Calculated properties

| compound | symmetry | theory | result |
|---|---|---|---|
| HfGe2TiO8 | Cmm2 | PET-OMAD-S (machine-learned potential) | cell volume V (24 atoms) 249.1 Å³ |
| B₂AsSb | #115 | PET-OMat-S (machine-learned potential) | cell volume V (4 atoms) 64.59 Å³ |
| BiPt₂SbAs₂ | #4 | PET-OMat-S (machine-learned potential) | cell volume V 259.0 Å³; number of atoms in the cell 12 |
| AlCuTi | #107 | PET-OMat-S (machine-learned potential) | cell volume V 87.31 Å³; number of formula units Z 2 |